DFT results

At the r²SCAN level, Cs2Pd(SO4)2 (P-1) shows a mean Cs Bader volume of 37.0 Å^3, a mean Pd Bader volume of 19.2 Å^3, a mean S Bader volume of 3.6 Å^3 and a mean O Bader volume of 16.6 Å^3.